Simulation summary

hexagonal aluminum phosphate (P6$_3$) by r2SCAN => unit cell volume 193.9 Å³, number of formula units Z 2, volume per atom 16.16 Å³